Computed values

Formula	Space group	Case	Method	Remark	Result	lab value
Sc2Co3Au4 intermetallic	Fmmm	-	r2SCAN	-	ρ 12.20 g/cm3; mean nearest-neighbour (NN) spacing 2.647 Å; lattice parameter along the a axis 4.898 Å; unit-cell parameter b 8.669 Å; lattice parameter c 13.53 Å; mean separation ⟨d⟩ between gold and its 13 closest neighbors 2.918 Å	-
C13H14O6	P-1	-	r²SCAN+rVV10	-	Bader volume averaged over C sites 8.5 Å³; Bader volume averaged over H sites 6.2 Å³; Bader volume averaged over O sites 15.7 Å³	-
KCaGeBr5	C2/c	-	HSE06	-	calculated minimum direct energy gap 4.12 eV; calculated band gap including spin-orbit coupling 4.03 eV	-
Ba2CeMnO5	Cmc21	-	r²SCAN+U	-	shear modulus 38 GPa; tensile modulus 101 GPa	-
PdSn4 intermetallic	Ccce	using the AuSn4 cell parameters	MACE-MPA-0 (machine-learned potential)	-	minimum optical phonon frequency ω_min at the Γ point (imaginary modes negative) 35.00 cm-1	-
platinum indium antimonide Pt5InSb	P4/mmm	-	r2SCAN	-	single-crystal elastic constant C11 257 GPa; single-crystal elastic constant C12 156 GPa; single-crystal elastic constant C13 169 GPa; single-crystal elastic constant C33 253 GPa; single-crystal elastic constant C44 74.6 GPa; single-crystal elastic constant C66 91.0 GPa	-
yttrium scandium aluminum nitride YScAl2N4	R3m	biaxial ε∥ = -0.8%, (10-10) plane	HSE06	-	calculated Eg (direct) 2.281 eV	-
C12H12HoNaO12	C2221	-	r²SCAN+rVV10	4f levels left out	convex hull distance ΔE_hull 132 meV atom⁻¹; ρ 2.36 g/cm3	-
yttrium silver tin silicide Y3Ag4Sn2Si2	Immm	-	r2SCAN	-	abs. cross section per particle volume (small sphere in water, 400–700 nm) 13 μm²/μm³; abs. cross section per particle volume (small sphere in water, 700–1350 nm) 5.1 μm²/μm³	-
post-perovskite Fe2O3	Cmcm	-	LDA	-	magnetic moment 1.41 μB per atom	Fe2O3 (maghemite): saturation moment per atom 0.476 μB (powder)
cesium copper chloride CsCuCl2	P4/nmm	-	r2SCAN	-	ρ 4.017 g/cm3; mean nearest-neighbour (NN) spacing 2.638 Å; lattice parameter along the a axis 4.842 Å; lattice parameter c 9.428 Å; ⟨d⟩ from the Cu site to its 5 NNs 2.510 Å	-
Cu2TiTe3	C2/m	holes	r²SCAN+SOC	The undoped crystal's own electrons and holes change the coefficient by 10 μV/K or more up to 10²⁰ per cm³ at 300 K, up to 10²⁰ at 600 K and up to 10²⁰ at 900 K, and the second set's often at heavier doping and lower temperature too. Those values hang on the overlap, and on giving electrons and holes the same relaxation time. r2SCAN can close a real gap	max. power factor/τ (T = 300 K) 5.1 ×10¹⁰ W/(m K² s); max. power factor/τ (T = 600 K) 13 ×10¹⁰ W/(m K² s); max. power factor/τ (T = 900 K) 21 ×10¹⁰ W/(m K² s)	-
BaPtBi intermetallic	P-6m2	-	r²SCAN+rVV10	-	CIELAB lightness L* 73; CIE 1976 a* coordinate -3; CIE b* 14; C* 15	-
kesterite-type Cu2ZnSnSe4	-	Cu monovacancy (V_Cu), 2a site (0, 0, 0), most favorable growth conditions for the defect	r²SCAN with HSE06 band edges	-	defect formation energy at mid-gap 0.34 eV	-
samarium osmium oxide Sm6OsO12	R-3	-	r2SCAN	-	shear modulus 65 GPa; tensile modulus 170 GPa	-
Cd5SSe4	R3m	-	HSE06	-	mean atomic volume 28.3 Å^3/atom	-
scandium silver telluride Sc6AgTe2	P-62m	-	rMS-RPBEl	-	density of states N(E) averaged over approximately EF ± 0.2 eV 1.030 states/eV per atom	-
CsTiO6I	P312	biaxial ε∥ = -2%, (0001) plane	r2SCAN	-	minimum optical phonon frequency ω_min at the Γ point (imaginary modes negative) 54.77 cm-1; one-third of the trace of the high-frequency dielectric tensor 3.288; direction-averaged n(0) 1.813; extraordinary minus ordinary refractive index -0.316	-
TlB3O5	C2/c	-	r2SCAN	-	shear modulus 45.0 GPa; tensile modulus 111 GPa; lateral contraction ratio ν 0.23; ρ 5.37 g/cm3; bulk modulus under hydrostatic loading 51.7 GPa; universal anisotropy index (5G_V/GR + KV/KR − 6) 5.6	-
Rb3KSr2Pb2	Pm	-	MGGAC	-	calculated band gap 0.00 eV	-
Li2CdSiO4	Pmn21	at 300 kelvin	r2SCAN	-	upper cut-off frequency enclosing 50% of the integrated spectral thermal conductivity κ(ω) for 100 nm grains 68 cm-1; upper cut-off frequency enclosing 90% of the integrated spectral thermal conductivity κ(ω) for 100 nm grains 225 cm-1	-
lanthanum copper germanide La3CuGe	C2/m	-	r2SCAN	-	g(EF) 0.78 per eV per atom	-
SrEuI2F2	P4mm	-	r²SCAN+rVV10	-	net moment μ_net of the free-standing layer 7 μB per formula unit; overall nucleus-to-nucleus thickness of the 2D sheet 5.97 Å; relaxation strain of the exfoliated layer -0.8 %; interlayer distance in the bulk crystal 8.78 Å; minimum interlayer atom–atom distance 4.19 Å	-
HfCo2Ga5	I4/mmm	-	r2SCAN	-	interband part of Im ε(ω) at a photon energy of 0.5 eV 36; interband part of Im ε(ω) at a photon energy of 0.75 eV 37; interband part of Im ε(ω) at a photon energy of 1 eV 34; interband part of Im ε(ω) at a photon energy of 1.25 eV 29; interband part of Im ε(ω) at a photon energy of 1.5 eV 25; interband part of Im ε(ω) at a photon energy of 2 eV 20	-